Mg$_{2}$PdSn (space group #59) was studied in r2SCAN, where its width of the hyperbolic region equals 0.00 eV and its average imaginary part of the interband relative permittivity (800–2500 nm) equals 40.
Within r2SCAN, Sr$_{2}$ZnGa (space group #11) is found to have a width of the hyperbolic region of 0.00 eV and an average imaginary part of the interband relative permittivity (800–2500 nm) of 31.
Zr$_{3}$Ti$_{13}$ (space group #38) was studied in r2SCAN, where its width of the hyperbolic region equals 0.00 eV and its average imaginary part of the interband relative permittivity (800–2500 nm) equals 44.
Sc$_{4}$AgAu$_{5}$ (space group #123) was studied in r2SCAN, where its width of the hyperbolic region equals 0.00 eV and its average imaginary part of the interband relative permittivity (800–2500 nm) equals 26.
Within r2SCAN, Nb$_{2}$W$_{3}$Mo$_{3}$ (space group #71) is found to have a width of the hyperbolic region of 0.00 eV and an average imaginary part of the interband relative permittivity (800–2500 nm) of 28.
Within r2SCAN, Ca8IrIn2 (space group C2/m) is found to have a width of the hyperbolic region of 0.00 eV and an average imaginary part of the interband relative permittivity (800–2500 nm) of 26.
Within r2SCAN, BaPt$_{2}$InSn (space group #11) is found to have a width of the hyperbolic region of 0.00 eV and an average imaginary part of the interband relative permittivity (800–2500 nm) of 37.
Within r2SCAN, Nb$_{3}$Mo$_{2}$Rh (space group #123) is found to have a width of the hyperbolic region of 0.00 eV and an average imaginary part of the interband relative permittivity (800–2500 nm) of 63.
Within r2SCAN, La$_{5}$CuZn$_{4}$ (space group #123) is found to have a width of the hyperbolic region of 0.00 eV and an average imaginary part of the interband relative permittivity (800–2500 nm) of 30.
Within r2SCAN+rVV10, La$_{3}$As$_{2}$S (space group #71) is found to have a width of the hyperbolic region of 0.00 eV and an average imaginary part of the interband relative permittivity (800–2500 nm) of 0.40.
LaSc$_{4}$Au$_{5}$ (space group #123) was studied in r2SCAN, where its width of the hyperbolic region equals 0.00 eV and its average imaginary part of the interband relative permittivity (800–2500 nm) equals 33.
Sc$_{3}$ZrO (space group #123) was studied in r2SCAN, where its width of the hyperbolic region equals 0.00 eV and its average imaginary part of the interband relative permittivity (800–2500 nm) equals 28.
HfTa$_{2}$Nb$_{2}$ (space group #166) was studied in r2SCAN, where its width of the hyperbolic region equals 0.00 eV and its average imaginary part of the interband relative permittivity (800–2500 nm) equals 51.
Sr$_{2}$Rh$_{4}$ZnAs$_{3}$ (space group #115) was studied in r2SCAN, where its width of the hyperbolic region equals 0.00 eV and its average imaginary part of the interband relative permittivity (800–2500 nm) equals 31.
LaPtGa (space group #187) was studied in r2SCAN, where its width of the hyperbolic region equals 0.00 eV and its average imaginary part of the interband relative permittivity (800–2500 nm) equals 38.
ScZr$_{3}$C$_{4}$ (space group #13) was studied in r2SCAN, where its width of the hyperbolic region equals 0.00 eV and its average imaginary part of the interband relative permittivity (800–2500 nm) equals 22.
Within r2SCAN, La8Zn (space group I4/mmm) is found to have a width of the hyperbolic region of 0.00 eV and an average imaginary part of the interband relative permittivity (800–2500 nm) of 67.
Within r2SCAN, YZr$_{2}$Ga$_{2}$ (space group #127) is found to have a width of the hyperbolic region of 0.00 eV and an average imaginary part of the interband relative permittivity (800–2500 nm) of 35.
SrY$_{2}$Ag$_{2}$ (space group #127) was studied in r2SCAN, where its width of the hyperbolic region equals 0.00 eV and its average imaginary part of the interband relative permittivity (800–2500 nm) equals 39.
Within r2SCAN+rVV10, SrCaRhSi (space group #160) is found to have a width of the hyperbolic region of 0.07 eV and an average imaginary part of the interband relative permittivity (800–2500 nm) of 16.
Within r2SCAN, Ti$_{2}$Rh$_{9}$Pd (space group #123) is found to have a width of the hyperbolic region of 0.00 eV and an average imaginary part of the interband relative permittivity (800–2500 nm) of 82.
Within r2SCAN, Zr$_{7}$Rh$_{2}$Pt$_{2}$ (space group #44) is found to have a width of the hyperbolic region of 0.00 eV and an average imaginary part of the interband relative permittivity (800–2500 nm) of 51.
La3AuN (space group Ima2) was studied in r2SCAN+rVV10, where its width of the hyperbolic region equals 0.00 eV and its average imaginary part of the interband relative permittivity (800–2500 nm) equals 27.
MgAg$_{6}$Ga$_{2}$ (space group #12) was studied in r2SCAN, where its width of the hyperbolic region equals 0.00 eV and its average imaginary part of the interband relative permittivity (800–2500 nm) equals 36.
Within r2SCAN, ScZrCu$_{2}$ (space group #123) is found to have a width of the hyperbolic region of 0.00 eV and an average imaginary part of the interband relative permittivity (800–2500 nm) of 38.
Ag4AuSb (space group Pm) was studied in r2SCAN, where its width of the hyperbolic region equals 0.00 eV and its average imaginary part of the interband relative permittivity (800–2500 nm) equals 46.
Within r2SCAN, MgRh$_{2}$Cu (space group #12) is found to have a width of the hyperbolic region of 0.00 eV and an average imaginary part of the interband relative permittivity (800–2500 nm) of 47.
Within r2SCAN, Pd8Te2Se (space group C2/m) is found to have a width of the hyperbolic region of 0.00 eV and an average imaginary part of the interband relative permittivity (800–2500 nm) of 40.
Ni$_{2}$Ge (dinickel germanide) (space group #2) was studied in r2SCAN, where its width of the hyperbolic region equals 0.00 eV and its average imaginary part of the interband relative permittivity (800–2500 nm) equals 41.
Within r2SCAN, La$_{3}$MgRh$_{8}$ (space group #160) is found to have a width of the hyperbolic region of 0.00 eV and an average imaginary part of the interband relative permittivity (800–2500 nm) of 56.
Within r2SCAN, La$_{5}$Pd (space group #65) is found to have a width of the hyperbolic region of 0.00 eV and an average imaginary part of the interband relative permittivity (800–2500 nm) of 56.
ScVFe (space group Imma) was studied in r2SCAN, where its width of the hyperbolic region equals 0.00 eV and its average imaginary part of the interband relative permittivity (800–2500 nm) equals 44.